orthorhombic barium chloride (Pnma) by r2SCAN => volume of the conventional unit cell 355.8 Å³, number of formula units Z 4, volume per atom 29.65 Å³
Mg2Cu3Si (P63/mmc) by r2SCAN => volume of the conventional unit cell 167.8 Å³, number of atoms in the cell 12
Nb3Se (Pm-3n) by PBEsol => volume of the conventional unit cell 131.9 Å³, number of formula units Z 2, volume per atom 16.49 Å³
Zn2ZrTiO6 (C2/m) by PET-OMat-S (machine-learned potential) => volume of the conventional unit cell 256.9 Å³, number of atoms in the cell 20
La4Mn3O12 (P21/c) by r2SCAN => volume of the conventional unit cell (Z = 2) 454.1 Å³
RbGaTe2 (Ama2) by PBEsol => volume of the conventional unit cell 674.3 Å³, number of atoms in the cell 16, volume per atom 42.14 Å³
tungsten ditelluride (WTe2) (Pmn21) by PBEsol => volume of the conventional unit cell 308.2 Å³, number of atoms in the cell 12
LuYOsAg (F-43m) by r2SCAN => volume of the conventional unit cell 328.5 Å³, number of atoms in the cell 16
GdAg4In2 (I4/mmm) by r2SCAN => volume of the conventional unit cell 288.0 Å³, number of formula units Z 2
CaZnGe (P63/mmc) by r2SCAN => volume of the conventional unit cell (12 atoms) 262.6 Å³
Ge2C3 (R3m) by GFN1-xTB (tight binding) (remark: doubtful: it relaxed to a cell whose proportions differ from the given one's by over 8%) => volume of the conventional unit cell (hexagonal axes) 340.6 Å³, number of atoms in the cell 30, volume per atom 11.35 Å³
NaLi2Sb (Fm-3m) by PBEsol => volume of the conventional unit cell 310.9 Å³, number of atoms in the cell 16
NaSrCO3F (P-6m2) by r2SCAN => volume of the conventional unit cell 107.8 Å³, number of atoms in the cell 7, volume per atom 15.41 Å³
Rb2FeI3Br (P21) by r2SCAN+U => volume of the conventional unit cell (14 atoms) 676.2 Å³
Ba2PdTe (R-3m) by r2SCAN+rVV10 => volume of the conventional unit cell (hexagonal axes, 12 atoms) 461.3 Å³
La2CoSi2 (C2/m) by r2SCAN => volume of the conventional unit cell (20 atoms) 454.8 Å³
Hf2GeTeS4 (P3m1) by HSE06 => volume of the conventional unit cell (Z = 1) 226.7 Å³
RbIn(PO4)(OH) (P43212) by r2SCAN => volume of the conventional unit cell (72 atoms) 998.6 Å³
cesium strontium iodide (CsSrI3) (P63/mmc) by r2SCAN+rVV10 => volume of the conventional unit cell (Z = 2) 427.2 Å³
Mg2Cu3Ag (R-3m) by LDA => volume of the conventional unit cell (hexagonal axes) 261.6 Å³, number of formula units Z 3
In8SeSTe6 (Cmm2) by PBE => volume of the conventional unit cell (32 atoms) 1043 Å³
In4AlN2Sb3 (R3m) by MS1 => volume of the conventional unit cell (hexagonal axes) 760.2 Å³, number of atoms in the cell 30
LaAg7Al5 (Imm2) by r2SCAN => volume of the conventional unit cell (26 atoms) 467.0 Å³
ZrTiNi4Si4 (Cmmm) by r2SCAN => volume of the conventional unit cell 263.7 Å³, number of formula units Z 2, volume per atom 13.18 Å³